Calculated properties

r2SCAN predicts that WTa3 in P4/mmm, No. 123 has a Raman scattering efficiency of the most intense mode of 0 ×10⁻⁹ per cm per sr and a summed Raman efficiency ΣS_i (all peaks) of 0 ×10⁻⁹ per cm per sr.
r2SCAN gives L10 IrNb a Raman scattering efficiency of the most intense mode of 0 ×10⁻⁹ per cm per sr and a summed Raman efficiency ΣS_i (all peaks) of 0 ×10⁻⁹ per cm per sr.